Computed values

## tetragonal Ni5In2Sn [I4/mmm, tetragonal]
PET-OMat-S (machine-learned potential) results
unit cell volume (16 atoms): 229.4 Å³

## SnI3 [R-3]
rev-vdW-DF2 results
unit cell volume (hexagonal axes, Z = 6): 1131 Å³
volume per atom: 47.12 Å³

## BaMgSiSn2 [I-4m2]
DFT (PBEsol) results
unit cell volume: 277.1 Å³
number of formula units Z: 2

## triclinic In2F3 [P-1, triclinic]
r2SCAN meta-GGA results
unit cell volume (Z = 2): 183.0 Å³
volume per atom: 18.30 Å³

## trigonal In2GaN3 [P-3m1, trigonal]
DFT (PBEsol) results
unit cell volume: 69.08 Å³
number of atoms in the cell: 6
volume per atom: 11.51 Å³

## HgZnSe2 [Pna21]
DFT (PBEsol) results
unit cell volume: 405.3 Å³
number of atoms in the cell: 16

## rhombohedral NiGeO3 [R32, rhombohedral]
r2SCAN+rVV10 results
unit cell volume (hexagonal axes, 30 atoms): 282.9 Å³

## monoclinic Ag2HgGaF6 [C2/m, monoclinic]
DFT-LDA results
unit cell volume: 249.7 Å³
number of atoms in the cell: 20
volume per atom: 12.48 Å³

## trigonal Ba2SrCd2 [P-3m1, trigonal]
DFT (PBEsol) results
unit cell volume: 200.5 Å³
number of formula units Z: 1

## orthorhombic Ca3SiO [Imma, orthorhombic]
r2SCAN meta-GGA results
unit cell volume: 417.8 Å³
number of formula units Z: 4

## vacancy-ordered double perovskite Tl2ZrCl6 [Fm-3m]
r2SCAN+rVV10 results
unit cell volume (Z = 4): 976.3 Å³

## anti-NiAs-type niobium mononitride
DFT-LDA results
unit cell volume (Z = 2): 41.39 Å³
volume per atom: 10.35 Å³

## trigonal Ta4W5 [P-3m1, trigonal]
DFT (PBEsol) results
unit cell volume: 147.6 Å³
number of formula units Z: 1

## Sn2Si3Ge2C [Pm]
DFT (PBEsol) results
unit cell volume (Z = 1): 168.0 Å³

## hexagonal KCa3N [P63/mmc, hexagonal]
r2SCAN+rVV10 results
unit cell volume: 366.5 Å³
number of atoms in the cell: 10

## orthorhombic Zr2Cu2Al3 [Cmcm, orthorhombic]
r2SCAN meta-GGA results
unit cell volume (Z = 4): 471.0 Å³

## tetragonal Ta2Pd [P4/nmm, tetragonal]
r2SCAN+D3(BJ) results
unit cell volume: 100.0 Å³
number of atoms in the cell: 6

## tetragonal BaSrSb [P4/nmm, tetragonal]
r2SCAN meta-GGA results
unit cell volume: 244.2 Å³
number of formula units Z: 2
volume per atom: 40.70 Å³

## orthorhombic zirconium oxide [Pnma, orthorhombic]
DFT (PBEsol) results
unit cell volume: 169.6 Å³
number of formula units Z: 4

## hexagonal TaNb2AuC2S [P-6m2, hexagonal]
r2SCAN meta-GGA results
unit cell volume: 197.8 Å³
number of atoms in the cell: 14

## monoclinic Ba2Mg4PdPt [Pm, monoclinic]
MACE-MPA-0 (machine-learned potential) results
unit cell volume: 660.3 Å³
number of atoms in the cell: 24
volume per atom: 27.51 Å³

## orthorhombic Sr3SiO [Imma, orthorhombic]
r2SCAN meta-GGA results
unit cell volume (20 atoms): 514.0 Å³

## TiNbMoAl5 [P4/mmm]
DFT (PBEsol) results
unit cell volume: 124.7 Å³
number of atoms in the cell: 8

## monoclinic Mg2HgZnSe2S2 [C2, monoclinic]
r2SCAN meta-GGA results
unit cell volume: 388.6 Å³
number of formula units Z: 2
volume per atom: 24.28 Å³

## RbCeS2 [R-3m]
PET-OMat-S (machine-learned potential) results
unit cell volume (hexagonal axes, Z = 3): 363.0 Å³

## orthorhombic SnCdSeTe [Pmn21, orthorhombic]
rev-vdW-DF2 results
unit cell volume (Z = 2): 239.2 Å³
volume per atom: 29.90 Å³

## WRu [P4/mmm]
DFT (PBEsol) results
unit cell volume: 29.12 Å³
number of atoms in the cell: 2

## tetragonal RuRh4Al5 [P4/mmm, tetragonal]
MACE-MPA-0 (machine-learned potential) results
unit cell volume (10 atoms): 135.3 Å³
volume per atom: 13.53 Å³

## LiGeSbO4 [P1]
r2SCAN+U results
unit cell volume (7 atoms): 99.89 Å³

## rhombohedral PdNi [R-3m, rhombohedral]
DFT (PBE) results
unit cell volume (hexagonal axes): 80.04 Å³
number of formula units Z: 3
volume per atom: 13.34 Å³

## hexagonal KNbSe2 [P-6m2, hexagonal]
r2SCAN+rVV10 results
unit cell volume: 90.12 Å³
number of formula units Z: 1

## monoclinic Rb12O5F2 [C2/m, monoclinic]
r2SCAN+rVV10 results
unit cell volume: 970.1 Å³
number of formula units Z: 2